Computed values

formula, symmetry, case, functional, remark, result
Cu5Zn4Te3O18, "C2/c, #15", -, r2SCAN+U, -, energy above hull 27 meV/atom; density 6.17 g/cm³; formation energy with spin-orbit coupling -1.200 eV/atom
Bi2O2(SO4), "C2/c, #15", "V_Bi, in the growth limit that most favours this defect", r2SCAN with HSE06 band edges, -, formation energy with Fermi level in mid gap 1.08 eV
MgZrIrAl, "F-43m, #216", -, r2SCAN meta-GGA, -, bulk modulus 150 GPa
Ge2SiS4, "P2_1/c, #14", "V_S, Wyckoff 4e, fractional coordinates (0.25, 0.54, 0.41), defect formation energy minimized over allowed chemical potentials", r2SCAN+rVV10 with HSE06 band edges, further charges may be stable, formation energy with Fermi level in mid gap 1.70 eV
Mn4RuCo3, Pmmm, "Zn substituting for Co (site 1 of 2), 1 in 12", GGA-PBEsol, -, substitution energy 0.4 eV
DyHo2YN4, P2/m, -, HSE06 hybrid DFT, 4f levels left out, theoretical least direct gap 0.93 eV
SrPd4Pt, "Cmmm, #65", -, r2SCAN meta-GGA, -, unscreened plasma energy of free electrons 4.80 eV; least unscreened plasma energy over polarisations 4.02 eV; lowest plasmon 7.57 eV; plasmonic quality −ε1/ε2 at 633 nm 0.47; sunlight absorbed by an opaque piece 35 %; daylight through a 10 nm film 25 %
Y12MgCu6, "Im-3, #204", -, r2SCAN meta-GGA, -, highest NQR line (Cu) 21.1 MHz
SiO2 covered by PdZr, -, -, r2SCAN with HSE06 band edges, a learned potential made the glass; doubtful, hole barrier 5.41 eV
V5Mn4Ir, P4/mmm, -, r2SCAN meta-GGA, -, resistivity times mean free path along worst axis 13.6 ×10⁻¹⁶ Ω m²; spin polarisation of current -66 %
TlCaMnCl5, "C2/c, #15", -, r2SCAN+U+rVV10, -, energy above hull 63 meV/atom; density 3.39 g/cm³; formation energy with spin-orbit coupling -1.863 eV/atom
Li3Zn2, "R-3m, #166", -, r2SCAN meta-GGA, -, mean Bader charge (Li) 0.84 e; mean Bader charge (Zn) -1.26 e
As-terminated ErAs(001)/GaAs(001) contact with O dopant on the interfacial As site, -, 0.78 × 10¹⁴ atoms per square centimeter, r2SCAN meta-GGA, the Fermi level reaches a band edge; an idealized interface; this method failed its lab check on Si and Ge, shift of the electron barrier (doped less clean) -0.01 eV
GeSiO4, I-4, -, r2SCAN meta-GGA, -, bulk modulus 28 GPa
HoCuS₂ (holmium copper sulfide), No. 62, Cu antisite on the Ho site, r2SCAN with HSE06 band edges, further charges may be stable; 4f levels left out, transition level above valence band (-1/-2) 1.07 eV; transition level below conduction band (-1/-2) 1.56 eV
ZrCrGa5, "P4/mmm, #123", -, r2SCAN meta-GGA, -, net moment 0.0 μB per atom
Y2H2SOSe2, "Pm, #6", -, DFT-LDA, -, energy of formation -1.7 eV per atom
YVSe2S2, "P-1, #2", -, r2SCAN+rVV10, -, energy above hull 134 meV/atom; cohesive energy 4.82 eV/atom; density 3.91 g/cm³
KMnCl3, P4/mbm, -, r2SCAN+U, -, net moment 0.0 μB per atom
W2MnB2, P4/mbm, -, r2SCAN meta-GGA, -, plasma frequency 4.08 eV; rms Fermi velocity 4.60 ×10⁵ m/s; resistivity times mean free path 15.3 ×10⁻¹⁶ Ω m²; lowest plasma frequency 3.66 eV; highest plasma frequency 4.27 eV; resistivity times mean free path along best axis 14.3 ×10⁻¹⁶ Ω m²
Sb2S3(001), "C2/m, #12", terminated by S over Sb, r2SCAN+rVV10, -, surface energy 0.2 J/m²
ordered Cd0.25Zn0.75Se, "Amm2, #38", "V_Cd, in the growth limit that most favours this defect", r2SCAN+rVV10 with HSE06 band edges, -, formation energy with Fermi level at valence band top (charge +2) 1.73 eV; formation energy with Fermi level at valence band top (charge -1) 2.12 eV; formation energy with Fermi level at valence band top (charge -2) 3.08 eV
Ni3P2S8, "P-3m1, #164", -, r2SCAN+rVV10, -, nearest neighbours (P–S) 1.92 Å; nearest neighbours (Ni–S) 2.21 Å
alpha-Si3N4, P31c, "Mn on Si's site, site 6c at 0.08 0.51 0", HSE06 hybrid DFT, further charges may be stable, emission width at 300 K (hole capture at charge -2) 0.69 eV
Sr4MgIn, P4/mmm, -, r2SCAN meta-GGA, -, nearest neighbours (Sr–In) 3.51 Å; nearest neighbours (Sr–Mg) 3.61 Å
FeF4, "Fdd2, #43", temperature: 300, r2SCAN+U, -, share of the heat-carrying phonons' scattering that is by four-phonon collisions at 300 K by the Boltzmann equation in r2SCAN+U 14.9 %; free path beyond which half of the heat is carried at 300 K by the Boltzmann equation in r2SCAN+U 12.4 nm
C12H8F3N3O, "P-1, #2", -, r2SCAN+rVV10, -, energy above hull 296 meV/atom; cohesive energy 5.18 eV/atom; density 1.69 g/cm³
Zn6Ga, "R-3, #148", -, r2SCAN meta-GGA, -, nearest neighbours (Zn–Zn) 2.51 Å; nearest neighbours (Zn–Ga) 2.78 Å
Y5Tl2Al2, "Cmce, #64", -, r2SCAN meta-GGA, -, volume 28 Å³ per atom
Y4N2STe2, C2/m, "+1.6% uniaxial strain along [001], other dimensions held", HSE06 hybrid DFT, -, theoretical band gap 1.6 eV
Ba2AuO3, Cmcm, -, r2SCAN meta-GGA, -, energy above hull 0.0 meV/atom; cohesive energy 4.77 eV/atom; density 7.77 g/cm³; formation energy with spin-orbit coupling -2.106 eV/atom
Li2AgGe, "R-3m, #166", -, HSE06 with spin–orbit coupling, -, undoped Seebeck coefficient with scattering by density of states (300 K) 1 μV/K; undoped Seebeck coefficient with scattering by density of states (900 K) 8 μV/K